Calculated properties

SrCu<sub>2</sub>F<sub>8</sub> (I422), mobile electrons
functional: HSE06 + SOC
remark: The electrons are so heavy that they may hop rather than move in bands, which the calculation assumes
highest power factor normalised by the relaxation time at 300 K: 9.7 ×10¹⁰ W/(m K² s)
highest power factor normalised by the relaxation time at 600 K: 9.5 ×10¹⁰ W/(m K² s)
highest power factor normalised by the relaxation time at 900 K: 7.7 ×10¹⁰ W/(m K² s)

CoSi<sub>4</sub> (P3<sub>1</sub>21)
functional: r²SCAN
calculated band gap E<sub>g</sub>: 0.00 eV

Ba<sub>2</sub>BSe<sub>4</sub> (P2<sub>1</sub>/m)
functional: r2SCAN+rVV10
Ba 5d PDOS at E<sub>F</sub> (states/eV/Ba atom): 0.017
B 2p PDOS at E<sub>F</sub> (states/eV/B atom): 0.018
Se 4p PDOS at E<sub>F</sub> (states/eV/Se atom): 0.13

Y<sub>4</sub>Cu<sub>3</sub>Ag (Pmmm)
functional: r²SCAN
G: 35.0 GPa
modulus of elasticity: 90.7 GPa
Poisson ratio (ν): 0.30
calculated density: 6.30 g cm⁻³
hydrostatic bulk modulus: 74.3 GPa
universal anisotropic index: 0.01

Sr<sub>2</sub>AuGa<sub>5</sub> (Cmcm)
functional: r²SCAN
plasma energy ħω_p: 3.39 eV
rms Fermi velocity ⟨v_F²⟩^(1/2): 5.22 ×10⁵ m/s
interconnect figure of merit ρλ: 24.0 ×10⁻¹⁶ Ω m²
lowest Drude plasma frequency: 2.60 eV
largest intraband plasma frequency: 3.73 eV
electrical resistivity times electron mean free path (ρ·λ) for transport along the best axis: 19.1 ×10⁻¹⁶ Ω m²

Cu4Zr2Se3S3 (Cm), -3% biaxial strain in the (001) plane
functional: HSE
calculated minimum direct energy gap: 1.177 eV

Ni<sub>6</sub>PdCu<sub>5</sub> (Immm)
functional: r²SCAN
mean net atomic charge of Ni from Bader analysis: 0.01 e
mean net atomic charge of Pd from Bader analysis: -0.36 e
mean net atomic charge of Cu from Bader analysis: 0.06 e

PbBi2CdMn4Al2O16 (Pm)
functional: r2SCAN+rVV10
site magnetic moment (max.): 2.45 μ_B
saturation magnetisation μ_0M_s: 0.00 T
energy gain of the FM state over the most stable alternative spin configuration: -6 meV per magnetic atom

Mg<sub>5</sub>Si<sub>3</sub> (I4/mcm)
functional: GGA-PBEsol
G: 22 GPa
modulus of elasticity: 59 GPa

CrAsSe3 (Pnma)
functional: r2SCAN+rVV10
Cr phonon band center: 227 cm-1
As phonon band center: 143 cm-1
Se phonon band center: 149 cm-1

P-3m1 Ba3MgNb2O9(0001) on P-3m1 MgAl2C2(0001)
functional: r2SCAN+rVV10 with HSE06 band edges
VBO (Ba<sub>3</sub>MgNb<sub>2</sub>O<sub>9</sub> − MgAl<sub>2</sub>C<sub>2</sub>): -3.63 eV
CBO (Ba<sub>3</sub>MgNb<sub>2</sub>O<sub>9</sub> − MgAl<sub>2</sub>C<sub>2</sub>): -1.90 eV

Y3Pd2Ag3 (P-62m)
functional: r²SCAN
reflectance at 450 nm: 47 %
reflectance at 550 nm: 49 %
reflectance at 633 nm: 56 %
reflectance at 650 nm: 58 %

CsRbCdBe2O4 (Cm)
functional: MACE-MPA-0+D3(BJ) (machine-learned potential)
average volume per atom: 14.3 Å3/atom

TbPdGa (Pnma)
functional: r²SCAN
imaginary part of the dielectric constant due to interband transitions at 3 eV: 9.1
imaginary part of the dielectric constant due to interband transitions at 5 eV: 8.4

LiMnF<sub>4</sub> (P2<sub>1</sub>/c), T = 300 K
functional: r2SCAN+U
cubic force at classical thermal amplitudes (% of harmonic): 19
four-phonon percentage of the total scattering rate of heat-carrying phonons: 14
percent of lattice heat conduction due to interband phonon tunneling: 16

YVO4 (I41/amd)
functional: r²SCAN
G: 53 GPa
modulus of elasticity: 141 GPa
experimental value: Young's modulus = 133 GPa

HfCo<sub>2</sub>B<sub>2</sub> (I4/mmm)
functional: r²SCAN
imaginary part of the dielectric constant due to interband transitions at 0.5 eV: 25
imaginary part of the dielectric constant due to interband transitions at 0.75 eV: 18
imaginary part of the dielectric constant due to interband transitions at 1 eV: 17
imaginary part of the dielectric constant due to interband transitions at 1.25 eV: 20
imaginary part of the dielectric constant due to interband transitions at 1.5 eV: 20
imaginary part of the dielectric constant due to interband transitions at 2 eV: 25

Ni<sub>5</sub>Al (Cmmm), under uniaxial strain of -3% in the [001] direction
functional: MACE-MPA-0 (machine-learned potential)
average volume per atom: 11.1 Å3/atom

Cu<sub>5</sub>Au<sub>4</sub>Al (P4/m)
functional: r²SCAN
average volume per atom: 14.2 Å3/atom

PrAsO<sub>4</sub> (I4<sub>1</sub>/a)
functional: r²SCAN
Pr c-axis RMS displacement at 298 K: 0.062 angstrom
rms displacement of Pr perpendicular to c at 298 K: 0.068 angstrom
As c-axis RMS displacement at 298 K: 0.065 angstrom
rms displacement of As perpendicular to c at 298 K: 0.059 angstrom
O c-axis RMS displacement at 298 K: 0.085 angstrom
rms displacement of O perpendicular to c at 298 K: 0.085 angstrom

Ge2MoTe4 (C2/m)
functional: LDA
remark: doubtful: it relaxed to a cell whose proportions differ from the given one's by over 8%
E<sub>form</sub>: 0.05 eV/atom

TiPt<sub>6</sub>Sn (R-3m)
functional: r²SCAN
B<sub>0</sub>: 235 GPa

rhombohedral sodium dysprosium erbium selenide (Na₄Dy₃ErSe₈) (R-3m, #166)
functional: r2SCAN+rVV10
energy above hull (E<sub>hull</sub>): 0.0 meV per atom
calculated density: 5.75 g cm⁻³

samsonite (Ag<sub>4</sub>MnSb<sub>2</sub>S<sub>6</sub>), (001)-oriented surface, top layer S, then Sb, from the bulk band edges
functional: HSE
E<sub>vac</sub> − E<sub>VBM</sub>: 6.23 eV

Cr<sub>6</sub>C<sub>3</sub>N (C2/m)
functional: r²SCAN
density of states at the Fermi energy: 0.49 per eV per atom

KAg<sub>3</sub>ZrS<sub>4</sub> (P-43m)
functional: r2SCAN+rVV10
V<sub>zz</sub>(K): 0.00 ×10²¹ V/m²
V<sub>zz</sub>(Ag): -3.61 ×10²¹ V/m²
Ag quadrupolar asymmetry parameter η<sub>Q</sub>: 0.00
V<sub>zz</sub>(Zr): 0.00 ×10²¹ V/m²
V<sub>zz</sub>(S): -5.96 ×10²¹ V/m²
S quadrupolar asymmetry parameter η<sub>Q</sub>: 0.00

LaRh<sub>2</sub>In (P6<sub>3</sub>/mmc)
functional: r²SCAN
CIELAB lightness L*: 81
color coordinate a*: -3
CIELAB b* (+ yellow, − blue): 3
chroma (C*<sub>ab</sub>): 5

TiMn<sub>2</sub>Rh<sub>3</sub> (P4/mmm)
functional: r²SCAN
logarithmic volume derivative of the magnetic moment: 0.29
hydrostatic bulk modulus: 184 GPa

B2 MgAu, (100)-oriented surface, top layer a half-occupied layer of Au, then Mg
functional: r²SCAN
direction-averaged surface stress (tensile positive): 1.1 N/m

InS (Pnnm), -3.6% biaxial strain in the (100) plane, other dimensions held
functional: GGA-PBEsol
remark: doubtful: it relaxed to a cell whose proportions differ from the given one's by over 8%
calculated band gap E<sub>g</sub>: 0.71 eV
experimental value: unstrained InS (β, orthorhombic, Pnnm): band gap = 2.07 eV (indirect)

fcc Sb (Fm-3m)
functional: GW (G0W0 from PBEsol)
calculated band gap E<sub>g</sub>: 0.00 eV
experimental value: Sb (amorphous): band gap = 0.1 eV

BaCuSF (P4/nmm), electron self-trapping
functional: r²SCAN
remark: no self-trapped carrier was found
energy gain upon self-trapping: 0.00 eV